- Mg₄Pt₂Zn (R-3m, rhombohedral): r2SCAN resistivity–mean free path product along the worst axis 20.4 ×10⁻¹⁶ Ω m²